Calculated properties

At the PBEsol+DMFT level, a Fe1 Si2 Ti2(010) slab (C2/m, no. 12) (3.7 Å film) shows an electronic specific heat coefficient C<sub>el</sub>/T of 12.365 mJ/(mol K²). According to r²SCAN, Ba4 Cu1 Zn3 (Pmm2, no. 25) has a hull distance of 38 meV per atom, a cohesive energy of 2.18 eV atom⁻¹, a N(E<sub>F</sub>) of 1.03 per eV per atom, a γ<sub>bare</sub> of 19.36 mJ/(mol K²) and a ρ<sub>calc</sub> of 4.92 g/cm³. At the r²SCAN level, Ti2MnFe (Fm-3m) shows a hull distance of 24 meV per atom, a cohesive energy of 4.47 eV atom⁻¹, a N(E<sub>F</sub>) of 1.01 per eV per atom, a γ<sub>bare</sub> of 9.52 mJ/(mol K²) and a ρ<sub>calc</sub> of 6.09 g/cm³. According to r²SCAN, BaPtO3 (Cmcm) has a softest optical mode frequency at q = 0 (negative if unstable) of 81.04 cm⁻¹, a coefficient of linear expansion at 300 K averaged over the three principal axes of 6.951 ×10⁻⁶ K⁻¹, an overall Grueneisen parameter (T = 300 K) of 1.329, an isobaric heat capacity at 300 K of 100.45 J/(mol K) and a third-law entropy at 298.15 K of 111.05 J/(mol K). According to GGA-PBEsol, Al1 In3 Sb4 (I-42m, no. 121) has a softest optical mode frequency at q = 0 (negative if unstable) of 39.46 cm⁻¹, an isobaric heat capacity at 300 K of 191.12 J/(mol K) and a third-law entropy at 298.15 K of 334.56 J/(mol K). At the PBEsol+DMFT level, Co2 Ga1 Hf1 (Fm-3m, no. 225) (-1% uniaxial strain along [111]) shows an electronic specific heat coefficient C<sub>el</sub>/T of 24.964 mJ/(mol K²). According to r²SCAN+rVV10, Ag3ThI2Br6 (C2/m) has a hull distance of 58 meV per atom, a cohesive energy of 3.26 eV atom⁻¹, a N(E<sub>F</sub>) of 0.59 per eV per atom, a γ<sub>bare</sub> of 16.7 mJ/(mol K²), a ρ<sub>calc</sub> of 5.71 g/cm³ and an E<sub>form</sub> (SOC) of -0.953 eV atom⁻¹. At the r²SCAN level, potassium tetrafluoropalladate(II) (K2PdF4) (C2/m, no. 12) shows a lattice vibrational entropy at 50 K of 23.8 J/(mol K), a lattice vibrational entropy at 100 K of 72.1 J/(mol K), a lattice vibrational entropy at 200 K of 154.0 J/(mol K), a lattice vibrational entropy at 298 K of 212.8 J/(mol K), a lattice vibrational entropy at 600 K of 326.9 J/(mol K) and a lattice vibrational entropy at 1000 K of 413.7 J/(mol K).